## Rb3OI (space group Pm-3m, no. 221)
revTPSS results
unit cell volume: 178.5 Å³
number of formula units Z: 1